Calculated properties

Crystal	Space group	Theory	Result
Ga2VTi3N2	P3m1	r²SCAN	volume of the unit cell 100.3 Å³; number of atoms in the cell 8
SnInNb6	F4_132	GGA-PBE	volume of the unit cell (64 atoms) 1206 Å³
Pt7Co3	C2/m	r²SCAN	volume of the unit cell 285.0 Å³; number of atoms in the cell 20
BaAlSi	P-6m2	r²SCAN	volume of the unit cell (Z = 1) 83.70 Å³
AlGaPSb	P2/m	GGA-PBEsol	volume of the unit cell 198.1 Å³; number of formula units Z 2
BaMgF4	Cmc21	revPBE+D3	volume of the unit cell (24 atoms) 363.8 Å³
PbNiCe	Pnma	r²SCAN	volume of the unit cell 272.4 Å³; number of formula units Z 4
SnSr2O4	Cmce	SevenNet-0 (machine-learned potential)	volume of the unit cell (Z = 4) 431.4 Å³; volume per atom 15.41 Å³
ZrTiS4	Cmmm	GGA-PBEsol	volume of the unit cell 249.7 Å³; number of formula units Z 2
WSnO5	I4mm	GGA-PBEsol	volume of the unit cell (14 atoms) 261.6 Å³
Y4Fe3O12	P-1	r2SCAN+U	volume of the unit cell (19 atoms) 221.2 Å³
AlGa2BN4	R3m	AM05	volume of the unit cell (hexagonal axes) 234.3 Å³; number of atoms in the cell 24